Calculated properties

glassy Zn0.46Sn0.23In0.17W0.14O1.595 by r²SCAN+rVV10 (remark: a learned potential made the glass) → average Born effective charge of In 3.38 e, average Born effective charge of O -2.08 e, average Born effective charge of Sn 4.04 e, average Born effective charge of W 5.52 e, average Born effective charge of Zn 2.24 e
amorphous Si59Zn23Y11Na7 oxide by r²SCAN+rVV10 (remark: a learned potential made the glass) → average Born effective charge of Na 1.13 e, average Born effective charge of O -1.74 e, average Born effective charge of Si 3.19 e, average Born effective charge of Y 3.56 e, average Born effective charge of Zn 1.99 e
glassy B-N-H (45 at.% N and 10 at.% H, balance B, ρ = 2.559 g/cm³) by r²SCAN+rVV10 (remark: a learned potential made the glass) → average Born effective charge of B 2.07 e, average Born effective charge of H 0.30 e, average Born effective charge of N -2.08 e
glassy Ge0.12Sb0.26Se0.13S0.49 by r²SCAN+rVV10 (remark: a learned potential made the glass) → average Born effective charge of Ge 2.75 e, average Born effective charge of S -1.79 e, average Born effective charge of Sb 2.93 e, average Born effective charge of Se -1.62 e
glassy SiBOxNy (Si:B = 79:21, O:N = 82:18) by r²SCAN+rVV10 (remark: a learned potential made the glass) → average Born effective charge of B 2.14 e, average Born effective charge of N -1.94 e, average Born effective charge of O -1.66 e, average Born effective charge of Si 3.20 e
amorphous Ti47Zn34Nb19 oxide by r²SCAN+rVV10 (remark: a learned potential made the glass) → average Born effective charge of Nb 6.29 e, average Born effective charge of O -2.51 e, average Born effective charge of Ti 5.08 e, average Born effective charge of Zn 2.36 e
glassy As0.28Se0.72 by r²SCAN+rVV10 (remark: a learned potential made the glass) → average Born effective charge of As 1.68 e, average Born effective charge of Se -0.65 e
glassy Zr0.76Hf0.14Ta0.1O2.05 by r²SCAN+rVV10 (remark: a learned potential made the glass) → average Born effective charge of Hf 5.07 e, average Born effective charge of O -2.57 e, average Born effective charge of Ta 6.01 e, average Born effective charge of Zr 5.21 e